First-principles data

| crystal | symmetry | system | theory | calculated Eg [eV] | experiment |
|---|---|---|---|---|---|
| Sr3P3O10Cl | Pnma | - | hybrid DFT (HSE06) | 7.04 | - |
| Ba2Sc2O5 | P4/mmm, #123 | - | DD-PBE0 | 3.44 | - |
| IrPt4Ag3 | P3m1 | +1.5% biaxial strain in the (0001) plane | DFT (PBEsol) | 0.00 | - |
| KAg3HfS4 | P-43m, #215 | - | r2SCAN+rVV10 | 1.65 | - |
| CrTiWN3 | P3m1 | - | r2SCAN+rVV10 | 0.00 | - |
| KMnInF6 | P-31c, #163 | - | hybrid DFT (HSE06) | 4.33 | - |
| Mg2In2SeS4 | P-3m1, #164 | - | hybrid DFT (HSE06) | 1.34 | - |
| SrLu2S4 | Fd-3m | - | HSEsol | 3.54 | - |
| Na5P3O10·6H2O | P-1, #2 | - | hybrid DFT (HSE06) | 6.45 | - |
| ScNi2Al | P4/mmm, #123 | - | hybrid DFT (HSE06) | 0.00 | - |
| Cd(O2)Cl2 | C2/m, #12 | - | hybrid DFT (HSE06) | 4.93 | - |
| KNa2GaO3 | Pnma, #62 | - | hybrid DFT (HSE06) | 4.31 | - |
| Cu4Sn | I4/m, #87 | +0.8% (001) biaxial strain | DFT-LDA | 0.00 | - |
| t-zirconia | - | +1.5% shear deformation between [100] and [001] | DFT (PBEsol) | 4.00 | unstrained ZrO2 (tetragonal, P42/nmc): band gap = 5.8 eV |
| Ta2V0.25Ni0.75O6 | P42/mnm | random alloy | hybrid DFT (HSE06) | 1.59 | - |
| Ce2USe5 | Pnma, #62 | - | r2SCAN+rVV10 | 0.21 | - |